Calculated properties

K2TlPbBr6 (P21/c) by r2SCAN+rVV10 -> lead electric field gradient (V_zz) 2.79 ×10²¹ V/m², η of the EFG at Pb 0.50
Pu2ZnSi3 (Fmmm) by DFT-r2SCAN -> zinc electric field gradient (V_zz) 0.99 ×10²¹ V/m², η of the EFG at Zn 0.70, modulus of the zinc nuclear quadrupole coupling e²Qq/h 2.91 MHz, highest pure quadrupole resonance frequency of zinc 0.810 MHz